Calculated properties

DFT (r2SCAN) gives Sr5CaO6 in C2/m an electron density-of-states effective mass of 1.1 m₀, a CB effective density of states at 300 K of 3e+19 cm⁻³, an energy difference between the first and second conduction bands of 0.91 eV, a hole effective mass of 1.5 m₀, a hole DOS effective mass of 4.3 m₀ and a VB effective density of states at 300 K of 2.2e+20 cm⁻³.

r2SCAN+U gives monoclinic CoAmO3 in C2/m, no. 12 (remark: One compound that might be among its lowest competing phases, Co3Am4O10 (structure by analogy, space group P2_1/c, with 68 atoms in its primitive cell), went uncalculated, so the energy above the hull may be too low) an energy above the hull (EAH) of 252 meV per atom.